Simulation summary

Formula, Space group, Case, Functional, Remark, Result
MgHf2Al3, P63/mmc, -, DFT-r2SCAN, -, states at the Fermi level per eV per atom of its element (Hf 5d) 1.14; states at the Fermi level per eV per atom of its element (Al 3p) 0.13
SrBe2N2, I4/mcm, interstitial Sr, DFT-HSE06, -, transition level above valence band (+2/+1) 2.49 eV; transition level below conduction band (+2/+1) 0.58 eV; transition level above valence band (+1/0) 2.89 eV; transition level below conduction band (+1/0) 0.17 eV
Al4NP2As, "Pmm2, #25", -, PET-MAD-S 1.6 (machine-learned potential), without LO-TO splitting, top optical phonon 635 cm⁻¹
β-trisilicon tetranitride, -, Sn-for-Si substitution (Sn_Si), DFT-HSE06, -, net spin moment (charge 0) 0 μB; net spin moment (charge -2) 0 μB
"Co-Y glass (21 at.% Y, balance Co)", -, -, DFT-r2SCAN, a learned potential made the glass, density 7.33 g/cm³
LiEuP4O12, C2/c, at 300 K, DFT-r2SCAN, -, median free path (heat carriers) 27 nm; median speed (heat carriers) 2.8 km/s; median lifetime (heat carriers) 8.5 ps
intermetallic Mg6Ag2Zn, "Immm, #71", -, DFT-r2SCAN, -, unscreened plasma energy of free electrons 5.21 eV; least unscreened plasma energy over polarisations 4.79 eV; lowest plasmon 9.93 eV; plasmonic quality −ε1/ε2 at 633 nm 1.6; sunlight absorbed by an opaque piece 16 %; daylight through a 10 nm film 21 %
Li2MnSn3O8, R-3m, -, r²SCAN+U, -, energy above hull 28 meV/atom; density 5.30 g/cm³; formation energy with spin-orbit coupling -2.012 eV/atom
C19H16N2O2, "P-1, #2", -, r²SCAN+rVV10, -, mean electron mass 15.00 electron masses
PdAuZn, I4mm, -, DFT-r2SCAN, -, interband ε2 (3 eV) 6.5; interband ε2 (5 eV) 5.2
intermetallic VPt2Ag, "P4/mmm, #123", -, DFT-r2SCAN, -, resistivity times mean free path along worst axis 15.1 ×10⁻¹⁶ Ω m²
scandium(I) chloride (ScCl), "R-3m, #166", -, G₀W₀@r²SCAN, -, lifetime of electrons at 2 eV by G0W0 1.8 fs; inelastic mean free path of electrons at 2 eV by G0W0 0.4 nm; inelastic mean free path of electrons at 5 eV by G0W0 0.3 nm; lifetime of holes at 2 eV by G0W0 1.4 fs; inelastic mean free path of holes at 2 eV by G0W0 0.4 nm
SeBr2Cl3F6, "C2/m, #12", -, r²SCAN+rVV10, -, field gradient Vzz (Se) 0.21 ×10²¹ V/m²; field gradient's asymmetry (Se) 0.68; field gradient Vzz (Br) -75.6 ×10²¹ V/m²; field gradient's asymmetry (Br) 0.32; quadrupole coupling size (Br) 564 MHz; highest NQR line (Br) 287 MHz
Ba4Ni, Pm-3m, -, DFT-r2SCAN, "metallic, and in good metals electrons carry most of the heat", bulk over shear modulus 1.64; longitudinal sound speed 2.45 km/s; transverse sound speed 1.42 km/s; mean sound speed 1.58 km/s; Debye temperature 127 K; minimum lattice thermal conductivity 0.21 W/(m K)
Ba4Ta2O9, P-62m, -, r²SCANh, -, net moment 0.00 μB per atom
Y2Fe2Ga2C, C2/m, -, DFT-r2SCAN, -, energy of formation -0.46 eV per atom
thallium gadolinium tungsten oxide (TlGdW2O8), "C2/c, #15", -, DFT-r2SCAN, -, mean Bader basin volume (Tl) 25.5 Å³; mean Bader basin volume (Gd) 14.2 Å³; mean Bader basin volume (W) 9.2 Å³; mean Bader basin volume (O) 13.1 Å³
intermetallic SrAu2Zn2In, "P-3m1, #164", -, DFT-r2SCAN, "metallic, and in good metals electrons carry most of the heat", bulk over shear modulus 2.39; longitudinal sound speed 3.39 km/s; transverse sound speed 1.76 km/s; mean sound speed 1.97 km/s; Debye temperature 210 K; minimum lattice thermal conductivity 0.50 W/(m K)
SbAlO3, "R3m, #160", -, DFT-HSE06, -, lattice constant a 5.383 Å; lattice constant c 6.785 Å; density 5.756 g/cm³; mean distance to the nearest neighbour 1.886 Å
Pr2Ti2O7, P21, -, DFT-HSE06, 4f levels left out, calculated band gap 4.52 eV
C, Fd-3m, -, DFT-PBEsol, -, highest zone-centre vibration of the computed cell 1306 cm⁻¹
intermetallic Au7AgCoSn3, "Imm2, #44", -, optPBE-vdW, doubtful: it includes the strain energy of another functional's geometry, energy of formation 0.04 eV per atom
strontium indium rhodium oxide (Sr3InRhO6), "R-3c, #167", F-for-O substitution (F_O), r²SCAN with HSE06 band edges, further charges may be stable, zero phonon line (hole capture at charge 0) 2.30 eV; relaxation energy (hole capture at charge 0) 1.28 eV; mean phonon energy (hole capture at charge 0) 46 meV; lower bound on the Huang Rhys factor (hole capture at charge 0) 27.7; classical barrier to nonradiative capture (hole capture at charge 0) 0.20 eV; emission peak if radiative (hole capture at charge 0) 1.02 eV
MgCd2Se2S, Cmc21, -, r²SCAN+rVV10 and r²SCAN, -, strongest Raman line 148 cm-1; strongest Raman line percent of area 18; strongest Raman line efficiency 69 ×10⁻⁹ per cm per sr; total Raman efficiency 370 ×10⁻⁹ per cm per sr; mean electronic permittivity 5.25
silver zinc fluoride (Ag2ZnF6), "P21/c, #14", -, DFT-r2SCAN, -, net moment 0.00 μB per atom
lutetium bismuth oxide (Lu2BiO2), "I4/mmm, #139", -, DFT-r2SCAN, "metallic, and in good metals electrons carry most of the heat", bulk over shear modulus 2.18; longitudinal sound speed 3.55 km/s; transverse sound speed 1.90 km/s; mean sound speed 2.12 km/s; Debye temperature 236 K; minimum lattice thermal conductivity 0.57 W/(m K)
calcium manganese copper germanide (Ca2Mn3CuGe4), "P-4m2, #115", "(001)-oriented surface, outermost layer half a layer of Ca, subsurface Ge and 2 Mn", DFT-r2SCAN, -, work function 2.70 eV
Sr3SiO5(110) with a SrGd2O4(001) overlayer, -, -, r²SCAN+rVV10, -, work of separation 1.12 J/m²; shortest distance across 2.37 Å; interface dipole 1.14 eV
HfIrAl, Pnma, -, DFT-r2SCAN, -, plasma frequency 3.45 eV; rms Fermi velocity 4.32 ×10⁵ m/s; resistivity times mean free path 19.0 ×10⁻¹⁶ Ω m²; lowest plasma frequency 2.81 eV; highest plasma frequency 3.75 eV; resistivity times mean free path along best axis 16.6 ×10⁻¹⁶ Ω m²
vanadium nickel phosphide (V3NiP4), "Pm, #6", -, r²SCAN+SOC, -, "orbital moments (spins along b, Ni) 0.002 μB"
NbVF6, P-1, -, r²SCAN+U, -, hole mass (at 29° from the normal to the ac plane) 4.8 m_e; hole mass (at 7° from a) 5.4 m_e; hole mass (at 44° from c) 9.6 m_e
intermetallic V2MoRu3, "P4/mmm, #123", -, DFT-r2SCAN, -, energy of formation -0.17 eV per atom